DFT (r2SCAN) predicts that Pt2Rh5W (space group #139) has a states at Fermi level with spin-orbit coupling of 0.68 per eV per atom and a cohesive energy with spin-orbit coupling of 5.73 eV/atom.
r²SCAN+rVV10 gives Cu2HgSnTe2Se2 (space group C2) a states at Fermi level with spin-orbit coupling of 0.011 per eV per atom.
DFT (r2SCAN) predicts that Ge4Hf4Ni (space group #12) has a states at Fermi level with spin-orbit coupling of 0.50 per eV per atom.
DFT (r2SCAN) predicts that La3TeO7 (space group Cmcm) has a states at Fermi level with spin-orbit coupling of 0.11 per eV per atom.
DFT (r2SCAN) gives Ag5Au4Zn4 (space group #87) a states at Fermi level with spin-orbit coupling of 0.25 per eV per atom.
DFT (r2SCAN) gives HfPd7As2 (space group I4/mmm) a states at Fermi level with spin-orbit coupling of 0.47 per eV per atom.
DFT (r2SCAN) predicts that BaBiO6Te (space group #149) has a states at Fermi level with spin-orbit coupling of 0.20 per eV per atom.
r²SCAN+rVV10 predicts that I2ORu (space group #71) has a states at Fermi level with spin-orbit coupling of 0.07 per eV per atom.
DFT (r2SCAN) predicts that Ir3Mn (space group #59) has a states at Fermi level with spin-orbit coupling of 1.00 per eV per atom and a cohesive energy with spin-orbit coupling of 5.80 eV/atom.
DFT (r2SCAN) predicts that Ba2Pd6GeBi (space group C2/m) has a states at Fermi level with spin-orbit coupling of 0.42 per eV per atom.
DFT (r2SCAN) gives LaMgPt4 (space group #216) a states at Fermi level with spin-orbit coupling of 0.56 per eV per atom and a cohesive energy with spin-orbit coupling of 5.30 eV/atom.
DFT (r2SCAN) predicts that CoNSbSr2 (space group #123) has a states at Fermi level with spin-orbit coupling of 0.60 per eV per atom.
DFT (r2SCAN) predicts that Pd9Sb2Zn (space group #123) has a states at Fermi level with spin-orbit coupling of 0.30 per eV per atom.
DFT (r2SCAN) gives AgAu2RhSr8 (space group #10) a states at Fermi level with spin-orbit coupling of 0.63 per eV per atom.
DFT (r2SCAN) gives Au6NbPd2 (space group #12) a states at Fermi level with spin-orbit coupling of 0.61 per eV per atom.
DFT (r2SCAN) predicts that NiPt4Rh3 (space group #12) has a states at Fermi level with spin-orbit coupling of 1.29 per eV per atom and a cohesive energy with spin-orbit coupling of 5.14 eV/atom.